DFT results

alpha-Al2O3 (space group R-3c, No. 167), Mn_Al center, 1 out of 16 by mBJ => total magnetic moment per cell 4 μ_B, largest on-site spin moment 3.550 μ_B
post-perovskite NaZnF3, neutral V_F center (site 2 of 2), periodic cell with 30 atoms by SCAN+rVV10 => total magnetic moment per cell 1 μ_B, largest on-site spin moment 0.142 μ_B